First-principles data

Calculations on FeSbTe in P2₁/c with r2SCAN+rVV10 yield a cell volume (Z = 4) of 241.4 Å³.

With r2SCAN-L, we obtain for Y4AgAl3 in I4/mmm a cell volume (Z = 2) of 375.7 Å³.

Calculations on CaY₅P₂S₄ in P3̄m1 with DFT (r2SCAN) yield a cell volume of 264.4 Å³, a number of formula units Z of 1 and a volume per atom of 22.03 Å³.

Calculations on layered Li₂MnO₃ in C2/m with MACE-MPA-0 (machine-learned potential) yield a cell volume (24 atoms) of 208.9 Å³ and a volume per atom of 8.703 Å³.

With PET-OMAD-S (machine-learned potential), we obtain for Mg₂CuGaSe₄ in I4̄2m a cell volume of 379.7 Å³, a number of formula units Z of 2 and a volume per atom of 23.73 Å³.

With PET-OMat-S (machine-learned potential), we obtain for ordered Ba₀.₅Ca₁.₅SrFeO₆ in P4̄ a cell volume of 280.4 Å³ and a number of atoms in the cell of 20.

Calculations on BaEr2CuO5 in Pnma with PBE+D3 yield a cell volume (36 atoms) of 481.0 Å³.

Calculations on KMnPuTe₃ in P2₁/m with r2SCAN+rVV10 yield a cell volume of 423.4 Å³ and a number of formula units Z of 2.

With PET-OMAD-S (machine-learned potential), we obtain for TaHf5CN5 in P3m1 a cell volume of 136.3 Å³, a number of formula units Z of 1 and a volume per atom of 11.36 Å³.

With DFT (r2SCAN), we obtain for Mg₄RhAg in P4/mmm a cell volume of 107.8 Å³ and a number of formula units Z of 1.

Calculations on K₂Ge(OH)₆ in R3̄ with DFT (r2SCAN) yield a cell volume (hexagonal axes, 45 atoms) of 436.0 Å³.

With DFT (r2SCAN), we obtain for Ga₂NP in P3m1 a cell volume (4 atoms) of 62.40 Å³ and a volume per atom of 15.60 Å³.

Calculations on full-Heusler MnCo₂Si with MACE-MPA-0 (machine-learned potential) yield a cell volume of 176.2 Å³ and a number of formula units Z of 4.

Calculations on LuRuGa in Pnma with DFT (r2SCAN) yield a cell volume of 215.5 Å³ and a number of atoms in the cell of 12.

Calculations on PtIrAgCu in P3m1 with MACE-MPA-0 (machine-learned potential) yield a cell volume of 60.19 Å³, a number of formula units Z of 1 and a volume per atom of 15.05 Å³.

Calculations on YMnAsO₆ in P312 with DFT (r2SCAN) yield a cell volume (Z = 1) of 100.8 Å³ and a volume per atom of 11.20 Å³.

Calculations on Sc₆IrSe₂ in P6̄2m with BEEF-vdW yield a cell volume of 183.3 Å³ and a number of atoms in the cell of 9.

Calculations on Sr₂SiO₄ (distrontium silicate) in I4/mmm with MACE-MPA-0 (machine-learned potential) yield a cell volume of 173.3 Å³ and a number of formula units Z of 2.

With r2SCAN+rVV10, we obtain for In2TeS2 in Cc a cell volume of 582.4 Å³ and a number of atoms in the cell of 20.

Calculations on V₂FeB₂ in P4/mbm with DFT (r2SCAN) yield a cell volume of 93.70 Å³ and a number of atoms in the cell of 10.

With DFT (PBEsol), we obtain for NpMn₂Si₂ in I4/mmm a cell volume (10 atoms) of 148.2 Å³.

Calculations on Ga₁₆Al₁₅Ge₂As₃₁ in R3m with r2SCANh yield a cell volume (hexagonal axes, Z = 3) of 4376 Å³ and a volume per atom of 22.79 Å³.

With MACE-MPA-0 (machine-learned potential), we obtain for FeCoNi₂ in Pmm2 a cell volume of 134.5 Å³ and a number of formula units Z of 3.

Calculations on Y4InSe3 in I4/mmm with MS0 yield a cell volume of 408.6 Å³ and a number of formula units Z of 2.

With DFT (PBEsol), we obtain for NbO (niobium(II) oxide) in P4/nmm a cell volume of 45.57 Å³ and a number of formula units Z of 2.

With PET-OMat-S (machine-learned potential), we obtain for YLaInSn in F4̄3m a cell volume (16 atoms) of 463.5 Å³.

Calculations on Mg₂Hg₄Te₅Se in Cm with DFT (r2SCAN) yield a cell volume (Z = 2) of 807.7 Å³.

With r2SCAN+U, we obtain for Ba₂MnF₆ in P3̄m1 a cell volume (9 atoms) of 135.6 Å³.

With Stillinger-Weber (force field), we obtain for HgZn₃S₄ in Cm a cell volume of 338.7 Å³ and a number of formula units Z of 2.

With DFT (PBEsol), we obtain for LiTiPb₂O₆ in R3 a cell volume (hexagonal axes) of 376.2 Å³ and a number of atoms in the cell of 30.

Calculations on YUAs₂ in R3̄m with DFT (PBE) yield a cell volume (hexagonal axes, 12 atoms) of 292.8 Å³.

Calculations on GaTa in P63/mmc with PET-OMAD-S (machine-learned potential) yield a cell volume of 86.58 Å³, a number of formula units Z of 2 and a volume per atom of 21.64 Å³.